First-principles data

- Ag3Sc3AlSe8 in R-3m: r²SCAN Im ε_inter at ħω = 0.5 eV 8.5, Im ε_inter at ħω = 0.75 eV 2.7, Im ε_inter at ħω = 1 eV 1.4, Im ε_inter at ħω = 1.25 eV 0.87, Im ε_inter at ħω = 1.5 eV 0.54, Im ε_inter at ħω = 2 eV 1.5